compound & space group & functional & remark & minimum over directions of the lattice thermal conductivity κ$_l$ at 300 K from r2SCAN Boltzmann transport [W/mK] & κ$_l$,avg (300 K, phonon BTE, r2SCAN) [W/mK] \\
\hline
SnSiTe3 & P-31m & Boltzmann equation in r2SCAN+rVV10 & without scattering by electrons; metallic, and in good metals electrons carry most of the heat; the lattice part leaves out scattering by electrons, so may be too high & 0.95 & 2.09 \\